DFT results

[r²SCAN] YMnZn11 (C2/m): conventional cell volume = 396.5 Å³, number of atoms in the cell = 26
[SevenNet-l3i5 (machine-learned potential)] Rb2ScInI4Br2 (P-1): volume of the unit cell (10 atoms) = 437.3 Å³